DFT results

According to DFT (r2SCAN), Be$_{16}$Mg$_{7}$N$_{15}$ (C2/m, monoclinic) has a net moment of 0.00 μB/formula unit. At the DFT-PBE level, CrSi (P6$_{3}$/mmc, hexagonal) (remark: another spin order may be lower) shows a magnetic moment of 1.87 μB/formula unit. According to PBEsol+SOC, Rh$_{6}$MnTa (P4/mmm, tetragonal) (remark: other calculations of this phase find no net moment) has a magnetic moment of 2.94 μB/formula unit. According to DFT-PBEsol, CrTaO4 (I41md) (remark: other calculations of this phase find no net moment) has a magnetic moment of 3.0 μB per formula unit. According to DFT (r2SCAN), GeNbO4 (Cc) has a magnetic moment per formula unit of 0.00 μB. According to DFT (r2SCAN), L12 TaRh3 (Pm-3m) has a total spin moment of 0.00 μB per formula unit. According to r2SCAN+U, PaFe$_{2}$Tl$_{3}$O$_{6}$ (P$\bar{3}$m1, trigonal) has a total spin moment of 0.00 μB per formula unit. At the vdW-DF3-opt2 level, AlNaCs$_{2}$P$_{2}$ (Ibam, orthorhombic) shows a total magnetic moment of 0.00 μB/formula unit. According to r2SCAN+U, kaliochalcite (Cu$_{2}$KH$_{3}$S$_{2}$O$_{10}$) has a magnetic moment of 0.00 μB per formula unit. According to DFT (r2SCAN), Bi$_{2}$O$_{2}$Se (I4/mmm, tetragonal) has a net moment of 0.00 μB/formula unit. At the DFT (r2SCAN) level, SnTh$_{3}$C (Cmcm, orthorhombic) shows a total spin moment of 0.00 μB per formula unit. At the r2SCAN+rVV10 level, GeSbO$_{7}$As (P$\bar{1}$, triclinic) shows a total spin moment per formula unit of 0.00 μB. According to r2SCAN0, MnK$_{2}$Cl$_{5}$Br (I4mm, tetragonal) (remark: another spin order may be lower) has a total spin moment of 3.00 μB per formula unit. According to DFT (r2SCAN), GaLi$_{2}$Ge (P6$_{3}$/mmc, hexagonal) has a net moment of 0.00 μB/formula unit. At the WC level, Fe3Ni3Zn2C2 (Fmmm) (remark: another spin order may be lower) shows a magnetic moment of 4.88 μB/formula unit. According to hybrid DFT (HSE06), Bi$_{2}$PdCs$_{2}$ (Cmcm, orthorhombic) has a net moment of 0.00 μB/formula unit. According to LDA (VWN), Zn$_{2}$NiPd$_{3}$ (P4/mmm, tetragonal) has a total spin moment of 0.47 μB per formula unit. According to r2SCAN+rVV10, Ba2SbH (P4/nmm) has a net moment of 0.00 μB/formula unit. At the DFT (r2SCAN) level, Ac$_{2}$TeI$_{4}$ (C2/m, monoclinic) shows a total spin moment per formula unit of 0.00 μB. At the DFT-PBEsol level, Cr$_{3}$Si (Fm$\bar{3}$m, cubic) (remark: another spin order may be lower) shows a net moment of 0.87 μB/formula unit. According to r2SCAN+U, MnFe2F9 (C2/c) has a magnetic moment per formula unit of 0.00 μB. According to DFT-PBE, VTaGe2 (R-3m) (remark: another spin order may be lower) has a magnetic moment of 0.88 μB per formula unit. At the DFT (r2SCAN) level, HfTlB (R-3m) shows a magnetic moment per formula unit of 0.00 μB. At the DFT (r2SCAN) level, Hf$_{2}$Ca$_{3}$Ge (Pm, monoclinic) (remark: the magnetic order is undecided) shows a net moment of 0.00 μB/formula unit.